DFT results

- Sr3Pb(CO3)4 (R32): r²SCAN formation energy -2.16 eV atom⁻¹
- Pd3Sb (Pm-3m): HSE06 formation energy -0.54 eV atom⁻¹
- lead tin telluride PbSnTe2 (R-3m), temperature: 600, bands: hse06: Boltzmann transport with scattering in proportion to the density of states (r2SCAN's bands fitted to HSE06's, with spin-orbit coupling) Seebeck coefficient S at 600 K and zero doping for a scattering rate proportional to the density of states -8 μV/K
- Y2MnFeGe2C (Cm): r²SCAN avg. spin mag. moment per Mn (own + induced) 2.87 μ_B, avg. spin mag. moment per Fe (own + induced) 1.97 μ_B